DFT results

[r²SCAN] LaCo4 (I4/mmm, no. 139): real part of the relative permittivity at 633 nm = -2.0, ε_2 at 633 nm = 19
[r²SCAN] ZrRh6Ge4 (P-6m2): real part of the relative permittivity at 633 nm = 4.0, ε_2 at 633 nm = 23
[r²SCAN] SrAg2GaGe (Imm2): real part of the relative permittivity at 633 nm = 7.0, ε_2 at 633 nm = 21
[r²SCAN] PtAg (P-6m2, no. 187): real part of the relative permittivity at 633 nm = -6.9, ε_2 at 633 nm = 14
[r²SCAN] Sr3AgAu2 (Cmmm): real part of the relative permittivity at 633 nm = -1.2, ε_2 at 633 nm = 6.6
[r²SCAN] Ni12Sn3Sb (P4/mmm, no. 123): real part of the relative permittivity at 633 nm = -13, ε_2 at 633 nm = 20
[r²SCAN] YAg6Ge2 (P4/mmm, no. 123): real part of the relative permittivity at 633 nm = -9.8, ε_2 at 633 nm = 13
[r²SCAN] Ti4InC2Bi (P-6m2): real part of the relative permittivity at 633 nm = -1.9, ε_2 at 633 nm = 19
[r²SCAN] CuAuSi2 (P2/m, no. 10): real part of the relative permittivity at 633 nm = 4.5, ε_2 at 633 nm = 15
[r²SCAN] zinc monoarsenide (P-1, no. 2): real part of the relative permittivity at 633 nm = 16, ε_2 at 633 nm = 9.9
[r²SCAN] YSc2Zr (Amm2, no. 38): real part of the relative permittivity at 633 nm = -0.68, ε_2 at 633 nm = 26
[r²SCAN] Mg2Zn2Ga (Immm, no. 71): real part of the relative permittivity at 633 nm = -24, ε_2 at 633 nm = 42
[r²SCAN] CaAu6In (Amm2): real part of the relative permittivity at 633 nm = -17, ε_2 at 633 nm = 9.2
[r²SCAN] SrPtZn2 (Pnma, no. 62): real part of the relative permittivity at 633 nm = -3.4, ε_2 at 633 nm = 17
[r²SCAN] Y2ScGa (P4/mmm, no. 123): real part of the relative permittivity at 633 nm = 3.0, ε_2 at 633 nm = 17
[r²SCAN] HfVAl6 (P4/mmm, no. 123): real part of the relative permittivity at 633 nm = 17, ε_2 at 633 nm = 22
[r²SCAN] MgAu2 (C2/m, no. 12): real part of the relative permittivity at 633 nm = -16, ε_2 at 633 nm = 13
[r²SCAN+rVV10] CaAuSb (R3m, no. 160): real part of the relative permittivity at 633 nm = 10, ε_2 at 633 nm = 15
[r²SCAN] LaRhGe2 (Cmcm, no. 63): real part of the relative permittivity at 633 nm = 0.71, ε_2 at 633 nm = 14
[r²SCAN] Zr2Pd3Cu2 (C2/m, no. 12): real part of the relative permittivity at 633 nm = 4.4, ε_2 at 633 nm = 20
[r²SCAN] La3NiAl4 (Pmmn, no. 59): real part of the relative permittivity at 633 nm = -1.5, ε_2 at 633 nm = 23
[r²SCAN] Pd6GaSn2 (P-62m): real part of the relative permittivity at 633 nm = 7.0, ε_2 at 633 nm = 22
[r²SCAN] Ho2CuGe6 (Amm2): real part of the relative permittivity at 633 nm = -5.5, ε_2 at 633 nm = 24
[r²SCAN+rVV10] AuGe3Te4 (Amm2, no. 38): real part of the relative permittivity at 633 nm = -18, ε_2 at 633 nm = 36